First-principles data

Ga2O3 in Cc / DFT-PBEsol / net magnetic moment 0.00 μB per formula unit
IrMn in P4/mmm / LDA (VWN) / net magnetic moment 0.00 μB per formula unit
SrBiMn2ScO3 in I4mm, tetragonal / DFT (r2SCAN) / net magnetic moment 0.00 μB per formula unit
Co3Sn2S2 in R-3m, rhombohedral / DFT-PBE / net magnetic moment 1.00 μB per formula unit
MnCo2In2 in Immm, orthorhombic / DFT (r2SCAN) / net magnetic moment 0.00 μB per formula unit
Rh2TeO6 in Pnnm, orthorhombic / r2SCANh / net magnetic moment 0.00 μB per formula unit
Ba2PtIn3 in Cm, monoclinic / DFT (r2SCAN) / net magnetic moment 0.00 μB per formula unit
Cs3CrO8 in I-42m, tetragonal / DFT-PBEsol (remark: another spin order may be lower) / net magnetic moment 1.00 μB per formula unit